silver niobium sulfide (Ag3NbS4) [Pmn2_1]; r2SCAN; energy above the convex hull 9 meV per atom; cohesive energy 3.91 eV per atom; theoretical density 4.83 g/cm^3